Simulation summary

When K2Li2ThS4 [C2/m] is calculated with r2SCAN, the volume is 24.4 Å3/atom. When tetragonal rutile vanadium(IV) oxide (uniaxial [110] strain of +2.4%) is calculated with vdW-DF-cx, the calculated energy gap is 0.00 eV. Experimentally, unstrained VO2 (P21/c) has a band gap of 0.6 eV.